Task: estimate the r2SCAN+SOC result for electrons in RbCuC2 in P42/mmc.
Answer: Seebeck coefficient at 600 K and a carrier concentration of 1e+18 cm⁻³ -549 μV/K, Seebeck coefficient at 600 K and a carrier concentration of 1e+19 cm⁻³ -358 μV/K, Seebeck coefficient at 600 K and a carrier concentration of 1e+20 cm⁻³ -207 μV/K and Seebeck coefficient at 600 K and a carrier concentration of 1e+21 cm⁻³ -81 μV/K